Calculations on rhombohedral Na2TaNbO6 (sodium tantalum niobium oxide) (R-3, #148) with SevenNet-l3i5 (machine-learned potential) yield a unit cell volume (hexagonal axes) of 369.3 Å³, a number of formula units Z of 3 and a volume per atom of 12.31 Å³.
With r2SCAN+D4, we obtain for tetragonal PICl6 (P-42_1m, #113) a unit cell volume of 493.8 Å³ and a number of formula units Z of 2.
Calculations on LaYGa (Pnma) with r2SCAN meta-GGA yield a cell volume of 349.4 Å³ and a number of formula units Z of 4.
Calculations on triclinic Li2PdSc4Si8O24 (P-1, #2) with r2SCAN meta-GGA yield a volume of the unit cell of 466.4 Å³ and a number of formula units Z of 1.
Calculations on hexagonal Mg3La intermetallic (P6_3/mmc, #194) with PET-MAD-S 1.6 (machine-learned potential) yield a cell volume V (Z = 2) of 218.2 Å³ and a volume per atom of 27.27 Å³.
With vdW-DF-cx, we obtain for rhombohedral Tl2(BH4)Cl (R3m, #160) a cell volume V (hexagonal axes) of 418.6 Å³, a number of atoms in the cell of 24 and a volume per atom of 17.44 Å³.
Calculations on Li3BrCl2 (P-3m1) with r2SCAN meta-GGA yield a cell volume V (Z = 1) of 108.2 Å³.
Calculations on eta2-AlCu (C2/m, #12) with DFT (PBEsol) yield a cell volume V (20 atoms) of 272.7 Å³ and a volume per atom of 13.64 Å³.
Calculations on Li4ZnN2 (R-3m) with TM yield a volume of the unit cell (hexagonal axes) of 211.5 Å³ and a number of formula units Z of 3.
With optB88-vdW, we obtain for cubic LuAg2Al intermetallic (Fm-3m, #225) a unit cell volume (Z = 4) of 305.5 Å³ and a volume per atom of 19.09 Å³.
Calculations on Fe2SiO4 (Pnma) with HSEsol yield a cell volume of 298.5 Å³ and a number of atoms in the cell of 28.
With r2SCAN+rVV10, we obtain for hexagonal Rb(HNO3)3(NO3) (P6_3, #173) a volume of the conventional unit cell of 522.0 Å³ and a number of atoms in the cell of 40.
Calculations on tetragonal Y2Pd9Sb (yttrium palladium antimonide) (P4/mmm, #123) with r2SCAN meta-GGA yield a unit cell volume (Z = 1) of 202.1 Å³.
With r2SCAN meta-GGA, we obtain for HfTaNb2N4 (P4mm) a unit-cell volume of 87.45 Å³ and a number of atoms in the cell of 8.
With DFT (PBEsol), we obtain for breithauptite (NiSb) (P63/mmc) a unit-cell volume of 67.34 Å³ and a number of atoms in the cell of 4.
With r2SCAN meta-GGA, we obtain for chalcopyrite AgGaS2 (I-42d, #122) a unit cell volume (16 atoms) of 344.5 Å³ and a volume per atom of 21.53 Å³.
With EAM (force field), we obtain for orthorhombic Ta6WMo5 intermetallic (Immm, #71) a conventional cell volume (Z = 2) of 401.6 Å³.
With r2SCAN meta-GGA, we obtain for rhombohedral CsOsF6 (cesium osmium fluoride) (R-3m, #166) a volume of the unit cell (hexagonal axes) of 441.2 Å³ and a number of atoms in the cell of 24.
Calculations on Nb2CuAl3 (R-3m) with DFT (PBEsol) yield a unit cell volume (hexagonal axes, 18 atoms) of 267.9 Å³.
With r2SCAN meta-GGA, we obtain for orthorhombic MgSc2SnSi (magnesium scandium tin silicide) (Pmc2_1, #26) a unit cell volume of 209.7 Å³ and a number of atoms in the cell of 10.
With PBEsol+D3(BJ), we obtain for monoclinic Ca4N4SeS (C2, #5) a unit-cell volume of 330.2 Å³ and a number of atoms in the cell of 20.
Calculations on tetragonal PdCu2Si (palladium copper silicide) (P4/mmm, #123) with r2SCAN meta-GGA yield a cell volume V of 50.23 Å³ and a number of formula units Z of 1.
With r2SCAN meta-GGA, we obtain for rhombohedral Sn2Si3C2Ge3 (R3m, #160) a conventional cell volume (hexagonal axes) of 576.1 Å³ and a number of formula units Z of 3.
With r2SCAN meta-GGA, we obtain for tetragonal Sc2Fe5SnB2 (scandium iron tin boride) (P4/mbm, #127) a unit-cell volume (Z = 2) of 257.6 Å³ and a volume per atom of 12.88 Å³.